{"compound": "Zn3Mn9O16", "space_group": "P-4m2", "method": "r²SCAN+rVV10, at 0 K, by one route", "Ps [μC/cm²]": 0}